Computed values

Mg4Cd2Te5Se (space group P1) by DFT-r2SCAN → hole conductivity effective mass (directional harmonic mean) 0.405 m₀, highest Γ-point phonon frequency of the simulation cell 268.1 cm-1, ΔE_mix vs. Cc Mg2CdTe3 and Cc Mg2CdSe3 12.35 meV atom⁻¹
C6H4ClN3 (space group #43) by TASK → hole conductivity effective mass (directional harmonic mean) 4.170 m₀
MgBe4SSe4 (space group #160) by DFT-r2SCAN → hole conductivity effective mass (directional harmonic mean) 0.627 m₀
Li2CdGeSe4 (space group #121) by MGGAC → hole conductivity effective mass (directional harmonic mean) 0.741 m₀
Ca2SiSe4 (space group #40) by DFT-r2SCAN → hole conductivity effective mass (directional harmonic mean) 1.037 m₀, highest Γ-point phonon frequency of the simulation cell 436.7 cm-1
Pb3Zn2Se2Te3 (space group #8) by rev-vdW-DF2 → hole conductivity effective mass (directional harmonic mean) 0.530 m₀
Cs4KCuO2Te (space group #123) by DFT-HSE06 (remark: doubtful) → hole conductivity effective mass (directional harmonic mean) 1.949 m₀
CaMg2N2O8 (space group P-3) by DFT-PBEsol (remark: doubtful) → hole conductivity effective mass (directional harmonic mean) 3.344 m₀